Within r²SCAN, B$_2$CoMo$_2$ (Immm) is found to have a phonon energy at which the cumulative resistivity at 77 K reaches 50% of its total of 24 meV. Within r²SCAN with spin–orbit coupling, ordered SnSe$_{0.5}$S$_{1.5}$ (Pm) (remark: The undoped crystal's own electrons and holes change the coefficient by 10 μV/K or more up to 10¹⁸ per cm³ at 900 K, and the second set's often at heavier doping and lower temperature too. Those values hang on the gap, and on giving electrons and holes the same relaxation time. r2SCAN usually makes a gap too narrow. HSE06 gives these bands a gap of 1.75 eV) is found to have an intrinsic Seebeck coefficient at 900 K with DOS scattering of -569 uV/K.